Simulation summary

DFT-r2SCAN run on TlBi2O4Br [P4/mmm] finished: gap slope with pressure = -36.1 meV/GPa, calculated gap slope with log volume = 2.35 eV, calculated least direct gap slope with log volume = 1.47 eV, hydrostatic bulk modulus = 65.1 GPa
DFT-r2SCAN run on orthorhombic diruthenium trisilicide finished: gap slope with pressure = 1.0 meV/GPa, calculated gap slope with log volume = -0.22 eV, calculated least direct gap slope with log volume = -0.22 eV, hydrostatic bulk modulus = 216 GPa
r2SCAN+rVV10 run on C7H11NO3S [Cc] finished: gap slope with pressure = 98.9 meV/GPa, calculated gap slope with log volume = -1.52 eV, calculated least direct gap slope with log volume = -1.89 eV, hydrostatic bulk modulus = 15.4 GPa
r2SCAN+U run on Mg2VF6 [P42/mnm] finished: gap slope with pressure = 17.3 meV/GPa, calculated gap slope with log volume = -1.82 eV, calculated least direct gap slope with log volume = -1.82 eV, log moment slope with log volume = 0.01, hydrostatic bulk modulus = 105 GPa
DFT-r2SCAN run on RhAsP [P21/c] finished: gap slope with pressure = 4.8 meV/GPa, calculated gap slope with log volume = -0.76 eV, calculated least direct gap slope with log volume = -0.34 eV, hydrostatic bulk modulus = 160 GPa
DFT-r2SCAN run on Ta2Pt3Se8 [Pbam] finished: gap slope with pressure = -44.8 meV/GPa, calculated gap slope with log volume = 1.20 eV, calculated least direct gap slope with log volume = 0.60 eV, hydrostatic bulk modulus = 26.7 GPa
DFT-r2SCAN run on zinc orthosilicate [I-42m] finished: gap slope with pressure = 32.2 meV/GPa, calculated gap slope with log volume = -3.65 eV, calculated least direct gap slope with log volume = -3.49 eV, hydrostatic bulk modulus = 113 GPa
DFT-r2SCAN run on Hg2P2O7·2H2O [P-1] finished: gap slope with pressure = -18.3 meV/GPa, calculated gap slope with log volume = 0.71 eV, calculated least direct gap slope with log volume = 1.25 eV, hydrostatic bulk modulus = 38.7 GPa
DFT-r2SCAN run on Nd2W2O7(TeO3)2 [P-1] (remark: 4f levels left out) finished: gap slope with pressure = -15.7 meV/GPa, calculated gap slope with log volume = 1.09 eV, calculated least direct gap slope with log volume = 2.12 eV, hydrostatic bulk modulus = 69.3 GPa
DFT-r2SCAN run on Sr3YIrO6 [R-3c] finished: gap slope with pressure = 14.6 meV/GPa, calculated gap slope with log volume = -1.73 eV, hydrostatic bulk modulus = 118 GPa
DFT-r2SCAN run on In3Ga5O12 [Ia-3d] finished: gap slope with pressure = 38.1 meV/GPa, calculated gap slope with log volume = -6.48 eV, calculated least direct gap slope with log volume = -6.36 eV, hydrostatic bulk modulus = 170 GPa
r2SCAN+U run on MnInCr2O6 [P1] finished: gap slope with pressure = 1.2 meV/GPa, calculated gap slope with log volume = -0.24 eV, calculated least direct gap slope with log volume = -0.18 eV, log moment slope with log volume = 0.26, hydrostatic bulk modulus = 200 GPa